Crystal & Symmetry & Functional & Result \\
\hline
NbWC & P3m1 & r2SCAN & volume of the unit cell 39.63 Å³; number of formula units Z 1 \\
CdPb2S3 & Immm & r2SCAN & volume of the unit cell (Z = 2) 294.3 Å³; volume per atom 24.53 Å³ \\
monoclinic ZrO2 & P2_1/c & RPBE & volume of the unit cell 147.5 Å³; number of atoms in the cell 12 \\
zinc-blende CuI & - & PBE+U & volume of the unit cell (Z = 4) 230.7 Å³ \\
CsNd(SeO3)2 & C2/c & r2SCAN & volume of the unit cell (Z = 4) 720.0 Å³ \\
FeCoPdNi & Pmmm & PET-OMat-S (machine-learned potential) & volume of the unit cell (Z = 1) 49.20 Å³; volume per atom 12.30 Å³ \\
Sc2Zn2Sn & C2/m & PBEsol & volume of the unit cell (Z = 2) 185.4 Å³; volume per atom 18.54 Å³ \\
Ba2Zn2GeSn & P-6m2 & SevenNet-l3i5 (machine-learned potential) & volume of the unit cell 183.2 Å³; number of formula units Z 1 \\